First-principles data

Q: What does DFT (r2SCAN) give for SrPdPtGa5 (Imm2)?
A: The convex hull distance ΔE_hull is 41 meV per atom, the cohesive energy (E_coh) is 3.85 eV atom⁻¹, the N(E_F) is 0.26 per eV per atom, the unrenormalised electronic heat capacity coefficient is 4.80 mJ/(mol K²), the volumetric mass density is 8.13 g/cm^3 and the formation energy with SOC is -0.618 eV atom⁻¹.

Q: What does DFT (r2SCAN) give for BaCaNi3Ge2 (Pmma)?
A: The convex hull distance ΔE_hull is 44 meV per atom, the cohesive energy (E_coh) is 4.14 eV atom⁻¹, the N(E_F) is 0.54 per eV per atom, the unrenormalised electronic heat capacity coefficient is 8.89 mJ/(mol K²) and the volumetric mass density is 5.91 g/cm^3.